CoCuNi [P3m1]; DFT (PBEsol); volume of the conventional unit cell (3 atoms): 32.04 Å³
Sb [#12]; HSE06+D3(BJ); volume of the conventional unit cell (4 atoms): 114.5 Å³
PdAs₂ [#139]; PBE+D3(BJ); volume of the conventional unit cell (Z = 2): 101.9 Å³
TaV₃Mo₄ [#47]; MS0; volume of the conventional unit cell: 118.7 Å³; number of atoms in the cell: 8; volume per atom: 14.84 Å³
CdV₂Se₄ [#12]; r2SCAN meta-GGA; volume of the conventional unit cell: 281.5 Å³; number of atoms in the cell: 14
Cu3ZnSi [R-3m]; r2SCAN meta-GGA; volume of the conventional unit cell (hexagonal axes, 30 atoms): 399.0 Å³; volume per atom: 13.30 Å³
Hg₃GeO₄ [#1]; r2SCAN+D3(BJ); volume of the conventional unit cell: 139.5 Å³; number of formula units Z: 1
La2CuGaAl6 [P4mm]; r2SCAN meta-GGA; volume of the conventional unit cell (10 atoms): 201.0 Å³; volume per atom: 20.10 Å³
Cs₂AsTe₃ [#14]; r2SCAN+rVV10; volume of the conventional unit cell (Z = 4): 1010 Å³
Ni10HgAu [C2/m]; DFT (PBEsol); volume of the conventional unit cell: 280.1 Å³; number of atoms in the cell: 24; volume per atom: 11.67 Å³
La₂ZnPtO₆ [#148]; HSE06 hybrid DFT; volume of the conventional unit cell (hexagonal axes, Z = 3): 374.0 Å³
NbCu3Al2 [P63/mmc]; SevenNet-0 (machine-learned potential); volume of the conventional unit cell (12 atoms): 166.3 Å³